First-principles data

According to r2SCAN meta-GGA, monoclinic NbPd8Zn2 in C2/m has an E_above_hull of 63 meV/atom, an E_coh of 4.23 eV/atom, a N(EF) of 0.58 per eV per atom, a bare electronic specific heat coefficient γ of 15.0 mJ/(mol K²) and a density of 10.96 g/cm^3.
At the r2SCAN meta-GGA level, HfZrSi4 in Amm2 shows an E_above_hull of 4 meV/atom, an E_coh of 5.73 eV/atom, a N(EF) of 0.21 per eV per atom, a bare electronic specific heat coefficient γ of 3.00 mJ/(mol K²), a density of 6.42 g/cm^3 and a ΔEf with SOC of -0.609 eV/atom.
According to r2SCAN meta-GGA, monoclinic La8Ni2C in C2/m has an E_above_hull of 43 meV/atom, an E_coh of 4.54 eV/atom, a N(EF) of 0.99 per eV per atom, a bare electronic specific heat coefficient γ of 25.7 mJ/(mol K²) and a density of 6.18 g/cm^3.
According to r2SCAN meta-GGA, tetragonal ZrTa4Ru5 in P4/mmm has an E_above_hull of 63 meV/atom, an E_coh of 7.32 eV/atom, a N(EF) of 0.72 per eV per atom, a bare electronic specific heat coefficient γ of 17.0 mJ/(mol K²), a density of 13.58 g/cm^3 and a ΔEf with SOC of -0.432 eV/atom.
According to r2SCAN meta-GGA, tetragonal CaYPt4Si4 in P4mm has an E_above_hull of 0.0 meV/atom, an E_coh of 5.85 eV/atom, a N(EF) of 0.41 per eV per atom, a bare electronic specific heat coefficient γ of 9.8 mJ/(mol K²), a density of 9.82 g/cm^3 and a ΔEf with SOC of -1.080 eV/atom.
At the r²SCAN+rVV10 level, Ba2CaPt4Sb3 in P-4m2 shows an E_above_hull of 69 meV/atom, an E_coh of 4.90 eV/atom, a N(EF) of 0.44 per eV per atom, a bare electronic specific heat coefficient γ of 10.4 mJ/(mol K²), a density of 9.95 g/cm^3 and a ΔEf with SOC of -0.911 eV/atom.
At the r2SCAN meta-GGA level, tetragonal RhIr8 in I4/mmm shows an E_above_hull of 0.0 meV/atom, an E_coh of 6.95 eV/atom, a N(EF) of 0.85 per eV per atom, a bare electronic specific heat coefficient γ of 18.09 mJ/(mol K²), a density of 21.4 g/cm^3 and a ΔEf with SOC of -0.018 eV/atom.
At the r²SCAN+rVV10 level, monoclinic Sr2LaSe3 in C2/m shows an E_above_hull of 46 meV/atom, an E_coh of 5.01 eV/atom, a N(EF) of 0.35 per eV per atom, a bare electronic specific heat coefficient γ of 4.98 mJ/(mol K²) and a density of 5.20 g/cm^3.
At the r²SCAN+rVV10 level, monoclinic Ca3AuSb in P21/m shows an E_above_hull of 96 meV/atom, an E_coh of 3.54 eV/atom, a N(EF) of 0.34 per eV per atom, a bare electronic specific heat coefficient γ of 4.05 mJ/(mol K²), a density of 5.01 g/cm^3 and a ΔEf with SOC of -0.894 eV/atom.
According to r2SCAN meta-GGA, monoclinic HfTi2NiPd3As4 in Pm has an E_above_hull of 18 meV/atom, an E_coh of 4.79 eV/atom, a N(EF) of 0.14 per eV per atom, a bare electronic specific heat coefficient γ of 3.7 mJ/(mol K²), a density of 8.66 g/cm^3 and a ΔEf with SOC of -0.777 eV/atom.
At the r2SCAN meta-GGA level, Sc4Ni2PdCu in R-3m shows an E_above_hull of 9 meV/atom, an E_coh of 4.70 eV/atom, a N(EF) of 0.60 per eV per atom, a bare electronic specific heat coefficient γ of 11.28 mJ/(mol K²) and a density of 5.87 g/cm^3.
According to r2SCAN meta-GGA, rhombohedral La6CoNiAg2 in R-3 has an E_above_hull of 86 meV/atom, an E_coh of 3.98 eV/atom, a N(EF) of 1.06 per eV per atom, a bare electronic specific heat coefficient γ of 25.0 mJ/(mol K²) and a density of 6.52 g/cm^3.
According to r2SCAN meta-GGA, tetragonal ordered Hf0.5Zr0.5Ag2 in P4/mmm has an E_above_hull of 62 meV/atom, an E_coh of 3.94 eV/atom, a N(EF) of 0.31 per eV per atom, a bare electronic specific heat coefficient γ of 2.19 mJ/(mol K²), a density of 10.4 g/cm^3 and a ΔEf with SOC of -0.018 eV/atom.
At the r2SCAN meta-GGA level, orthorhombic Sc2Zr in Cmcm shows an E_above_hull of 23 meV/atom, an E_coh of 4.57 eV/atom, a N(EF) of 1.24 per eV per atom, a bare electronic specific heat coefficient γ of 8.79 mJ/(mol K²) and a density of 4.15 g/cm^3.
At the r2SCAN meta-GGA level, tetragonal IrAuZn2 in P4/mmm shows an E_above_hull of 7 meV/atom, an E_coh of 3.61 eV/atom, a N(EF) of 0.23 per eV per atom, a bare electronic specific heat coefficient γ of 2.16 mJ/(mol K²), a density of 14.99 g/cm^3 and a ΔEf with SOC of -0.243 eV/atom.
At the r2SCAN meta-GGA level, rhombohedral Ca2LaCu2Al7 in R-3m shows an E_above_hull of 7 meV/atom, an E_coh of 3.84 eV/atom, a N(EF) of 0.38 per eV per atom, a bare electronic specific heat coefficient γ of 10.7 mJ/(mol K²) and a density of 3.83 g/cm^3.